compound & space group & functional & remark & result \\
\hline
NbNi4Al5 & P4/mmm & DFT (PBEsol) & - & volume of the unit cell 126.2 Å³; number of atoms in the cell 10; volume per atom 12.62 Å³ \\
Fe3As & Pm-3m & r²SCAN+rVV10 & doubtful & unit cell volume (4 atoms) 50.40 Å³ \\
calcium ferrite-type NaV2O4 & - & r2SCAN meta-GGA & - & unit-cell volume (28 atoms) 279.2 Å³ \\
Ba2TiCrO6 & P4/mmm & DFT (PBE) & - & volume of the conventional unit cell 126.1 Å³; number of atoms in the cell 10 \\
Li2HfS3 & C2/m & r2SCAN meta-GGA & - & unit-cell volume 427.0 Å³; number of atoms in the cell 24; volume per atom 17.79 Å³ \\
UAu4Al & F-43m & DFT (PBEsol) & - & cell volume V (24 atoms) 462.9 Å³ \\
CsTlF3 & Fm-3m & r2SCAN meta-GGA & - & volume of the unit cell 878.0 Å³; number of atoms in the cell 40 \\
Sn3Ge3Se2S2Te2 & Cm & DFT (PBEsol) & - & volume of the conventional unit cell 588.6 Å³; number of atoms in the cell 24 \\
HfSi3C2Ge2 & P-4m2 & vdW-DF2 & - & volume of the conventional unit cell (8 atoms) 133.6 Å³ \\
LaCoN2 & I-42d & r2SCAN meta-GGA & - & unit cell volume 211.5 Å³; number of atoms in the cell 16; volume per atom 13.22 Å³ \\
niobium pentoxide & I4/mmm & DFT-LDA & - & unit-cell volume 260.7 Å³; number of atoms in the cell 14; volume per atom 18.62 Å³ \\
RuTaO4 & I41md & r2SCAN meta-GGA & - & unit cell volume 269.0 Å³; number of atoms in the cell 24; volume per atom 11.21 Å³ \\
wurtzite AlSb & P63mc & PET-OMat-S (machine-learned potential) & - & cell volume V (4 atoms) 120.9 Å³; volume per atom 30.23 Å³ \\
MgCd2HgTe4 & P3m1 & DFT (PBEsol) & - & conventional cell volume 272.6 Å³; number of formula units Z 1 \\
LiHgI3 & C2/m & HSE06+D3(BJ) & - & conventional cell volume (Z = 4) 682.8 Å³ \\
MoVW2 & F-43m & rSCAN & - & conventional cell volume (Z = 4) 242.8 Å³; volume per atom 15.18 Å³ \\